With PBE+U, we obtain for MnFeW2O8 [C2/m] a unit cell volume of 721.4 Å³ and a number of atoms in the cell of 48.
With DFT-PBE, we obtain for Re3MoO12 [P4/mmm] a unit-cell volume (Z = 1) of 216.8 Å³.
Calculations on La4ScIn3 [I4/mmm] with DFT-r2SCAN yield a volume of the unit cell (Z = 2) of 486.7 Å³ and a volume per atom of 30.42 Å³.
Calculations on Ta2TiWC3 [R3m] with PET-OMat-S (machine-learned potential) yield a unit-cell volume (hexagonal axes, Z = 3) of 249.1 Å³.
With DFT-r2SCAN, we obtain for CsAu2Cl2I [P21/m] a unit cell volume (Z = 2) of 382.8 Å³ and a volume per atom of 31.90 Å³.
With MACE-MPA-0 (machine-learned potential), we obtain for Sr2AlTaO6 [P4/mmm] a unit cell volume (Z = 1) of 124.5 Å³.
Calculations on LaYTi2O5S2 [I4mm] with r2SCANh yield a conventional cell volume of 339.5 Å³ and a number of formula units Z of 2.
With MACE-MPA-0 (machine-learned potential), we obtain for CrPdAs [Pnma] a unit cell volume (12 atoms) of 189.6 Å³ and a volume per atom of 15.80 Å³.
Calculations on Ag4C2S3O3 [Pm] with BEEF-vdW (remark: doubtful: it relaxed to a cell whose proportions differ from the given one's by over 8%) yield a unit cell volume (Z = 1) of 244.7 Å³.
Calculations on Ca3SiN3H [C2/c] with DFT-r2SCAN yield a volume of the unit cell (64 atoms) of 887.7 Å³.
Calculations on MnP-type RhSi with SG4 yield a unit cell volume of 107.5 Å³ and a number of atoms in the cell of 8.
With DFT-PBE, we obtain for HfSnO4 [Cmmm] a cell volume of 152.2 Å³ and a number of atoms in the cell of 12.
Calculations on FeCo7 [P4/mmm] with DFT-r2SCAN yield a volume of the conventional unit cell of 87.47 Å³, a number of formula units Z of 1 and a volume per atom of 10.93 Å³.
Calculations on Gd3GaO [Pm-3m] with DFT-r2SCAN yield a unit-cell volume (5 atoms) of 107.5 Å³.
Calculations on 1T-TiSe2 [P-3m1] with DFT (LDA) yield a unit cell volume (Z = 1) of 59.35 Å³.
Calculations on CrMnFeGa [F-43m] with DFT-r2SCAN yield a volume of the conventional unit cell (Z = 4) of 205.0 Å³.
Calculations on LaMgSi2 [P-3m1] with DFT-r2SCAN yield a unit cell volume of 188.4 Å³ and a number of formula units Z of 2.
With optB88-vdW, we obtain for MgLi2SiS4 [I-42m] a cell volume V of 325.9 Å³ and a number of formula units Z of 2.
With DFT-r2SCAN, we obtain for Sr2MgZnBi4 [I-4m2] a unit cell volume of 496.1 Å³ and a number of formula units Z of 2.
With DFT-PBEsol, we obtain for cubic In2Ge2O7 a unit cell volume (Z = 8) of 931.4 Å³.
With MACE-MPA-0 (machine-learned potential), we obtain for Hf2NbO6 [P-3m1] a unit cell volume of 97.19 Å³, a number of atoms in the cell of 9 and a volume per atom of 10.80 Å³.
Calculations on IrPtGe2 [Pmn21] with SevenNet-0 (machine-learned potential) yield a cell volume (8 atoms) of 130.7 Å³ and a volume per atom of 16.33 Å³.
Calculations on InGa3P2Sb2 [Pm] with HSEsol yield a cell volume (8 atoms) of 199.5 Å³ and a volume per atom of 24.93 Å³.
Calculations on Cd2Zn2S3Te [P3m1] with Stillinger-Weber (force field) yield a unit-cell volume of 194.9 Å³ and a number of atoms in the cell of 8.